Calculated properties

formula & space group & case & method & result & experiment \\
\hline
WPd7Pt4 & P-1 & - & r2SCAN meta-GGA & Fermi-level density of states g(E_F) in the presence of SOC 0.84 per eV per atom & - \\
AsRh₂ & Fm3̄m, #225 & (1 1 1) surface, Rh termination above As & r2SCAN meta-GGA & direction-averaged surface stress (tensile positive) 1.6 N/m & - \\
Mg₂O₅Zn₃ & I4̄m2, #119 & - & r2SCAN meta-GGA & m_h* (harmonic average over directions) 1.066 mₑ & - \\
tetragonal perovskite O₃PbV & - & - & HSE06, on the structure from r²SCAN+U, of the electrons alone, at long wavelengths & n_max − n_min 0.028; refractive index n 2.270 & - \\
MoNi₂Zn & P4/mmm, #123 & - & r2SCAN meta-GGA & calculated band gap 0.0 eV & - \\
tetragonal potassium acid fluoride & - & - & r²SCAN+D4 & formation energy -2.4 eV/atom & formation enthalpy = -920 kJ/mol (298 K) \\
O₁₂Ti₃W₂ & Pbcn, #60 & - & r2SCAN meta-GGA & mean LO phonon frequency ω_LO 89 meV & - \\
W2IrPt & Pmm2 & - & r2SCAN meta-GGA & unscreened Drude plasma energy 5.50 eV; unscreened plasma energy (minimum over polarisation directions) 4.04 eV; solar absorptance of an opaque sample 42 %; VLT (10 nm film) 19 %; hyperbolic bandwidth 0.00 eV; average interband ε₂ between 800 and 2500 nm 34 & - \\
B₂Co₃Sr & P6/mmm, #191 & neutral boron vacancy, 36-atom cell, from the pure elements & MACE-MPA-0 (machine-learned potential) & defect formation enthalpy ΔH_f 1.8 eV & - \\
La₂O₁₁Te₄ & C2/c, #15 & n-type carriers & r²SCAN+SOC & thermoelectric power at 300 K and a carrier density of 1e+18 cm⁻³ -645 μV/K; thermoelectric power at 300 K and a carrier density of 1e+19 cm⁻³ -446 μV/K; thermoelectric power at 300 K and a carrier density of 1e+20 cm⁻³ -249 μV/K; thermoelectric power at 300 K and a carrier density of 1e+21 cm⁻³ -64 μV/K & - \\
Fr₂I₂K₂O & I4/mmm, #139 & - & optPBE-vdW & m_h* (harmonic average over directions) 1.914 mₑ; stiffness matrix element C11 25.28 GPa; stiffness matrix element C12 12.56 GPa; stiffness matrix element C13 4.13 GPa; stiffness matrix element C33 23.70 GPa & - \\
Co₀.₇₅Ga₀.₂₅Pt₃ & Pm3̄m, #221 & random substitutional alloy & r2SCAN meta-GGA & formation energy -0.2 eV/atom & - \\
CrK₃S₃ & C2/m, #12 & - & r²SCAN+rVV10 & calculated band gap 0.7 eV & - \\
In2S5 & C2/c & - & r²SCAN+rVV10 & calculated E_g^dir 1.40 eV & - \\
jadeite (AlNaO₆Si₂) & C2/c, #15 & - & r2SCAN meta-GGA & compression modulus 139 GPa & bulk modulus = 143 GPa (jadeite, 300 K) \\
MgHgTe2 & P-4m2 & +0.5% biaxial strain in the (001) plane & BLYP & wavenumber of the lowest-lying optical phonon at the Brillouin zone centre (negative if imaginary) 29.07 cm⁻¹ & - \\
BaP2 & P21/c & - & r2SCAN meta-GGA & shear modulus μ 23 GPa; Young's modulus 57 GPa & - \\
Bi₂Cs₂LiLu & Ibam, #72 & - & r²SCAN+rVV10 & electric field gradient (EFG) V_zz at bismuth nuclei 22.6 ×10²¹ V/m²; electric field gradient asymmetry η at the bismuth nucleus 0.20; magnitude of C_Q(Bi) 231 MHz; highest ν_NQR(Bi) 38.3 MHz & - \\
Li₈Mg & I4/mmm, #139 & - & r2SCAN meta-GGA & formation energy 0.0 eV/atom & - \\
Mo6Co5Si2 & C2/m & - & r2SCAN meta-GGA & crystallographic density D_x 9.36 g/cm3; E_hull (compound itself excluded from the hull) 1 meV/atom; atomisation energy per atom 5.34 eV/atom; electronic density of states at the Fermi level N(E_F) 0.63 per eV per atom & - \\
S₄ScTl₂Y & P2/m, #10 & - & HSE06 hybrid DFT & compression modulus 51 GPa & - \\
C₆H₁₈N₄O₄ & P2₁/c, #14 & - & r²SCAN+rVV10 & conduction-band effective mass 1.60 mₑ & - \\
Ge₆Os₇Sc₄ & Im3̄m, #229 & - & r2SCAN meta-GGA & compression modulus 200 GPa & - \\
MgSnSb2 & I-42d & - & r²SCAN+rVV10 & percentage change in lattice constant a for a volume change of 1% 0.34; percent change in lattice parameter c per 1% change in volume 0.33 & - \\